DFT results

We ran r2SCAN+SOC on Sc2CF2 in P-3m1 and found that its spin splitting of the valence band is 0.00 meV, its coefficient α of the SOC-induced valence-band spin splitting is 0.00 eV Å, its conduction-band spin splitting Δc is 0.00 meV and its conduction-band spin-splitting coefficient α is 0.00 eV Å.

We ran r2SCAN+rVV10 on SnI₂O₆F₂ in P2₁, monoclinic and found that its constant-volume specific heat capacity at 298 K is 0.419 kJ/(kg K).